Simulation summary

| Compound | Space group | Method | Result |
|---|---|---|---|
| Ba3SrNi2 | C2/m | r²SCAN+rVV10 | magnetic moment 0.01 μB per formula unit |
| Te6 Zr5 | P-3m1, #164 | r²SCAN+rVV10 | magnetic moment 0.00 μB per formula unit |
| Y2Bi4Se9 | P-3m1 | r²SCAN+rVV10 | magnetic moment 0.00 μB per formula unit |
| O2 Sn1 Zr2 | I4/mmm, #139 | r²SCAN | net magnetic moment 0.00 μB per formula unit |